{"compound": "F-43m ZnSe(110) on Cmcm Sr2Ta2O7(010)", "method": "r2SCAN+rVV10", "ideal work of separation (W_sep) [J m-2]": 0.766, "closest atomic contact across the interface [Å]": 2.09, "interface dipole potential step ΔV [eV]": 1.28}
{"compound": "(101) orthorhombic Y6Ru2In surface", "space_group": "Immm", "system": "outermost layer a half-occupied layer of In, subsurface Ru", "method": "r2SCAN meta-GGA", "shift of the outer In atoms toward the vacuum, relative to the slab midplane [Å]": -0.34}
{"compound": "Y2PdPt5", "space_group": "Pbam", "method": "r2SCAN meta-GGA", "ρλ figure of merit along the worst transport axis [×10⁻¹⁶ Ω m²]": 15.6}
{"compound": "hexagonal BaAlSi", "space_group": "P63/mmc", "method": "r2SCAN meta-GGA", "plasma frequency [eV]": 3.31, "root-mean-square Fermi velocity [×10⁵ m/s]": 5.03, "figure of merit ρ0λ [×10⁻¹⁶ Ω m²]": 23.1, "minimum unscreened plasma frequency [eV]": 2.09, "maximum plasma energy ħω_p [eV]": 3.77, "resistivity–mean free path product along the best axis [×10⁻¹⁶ Ω m²]": 17.9}